With DFT (PBEsol), we obtain for CsAg3Br4 (Pm-3m) a double refraction (n_e − n_o) of 0.000.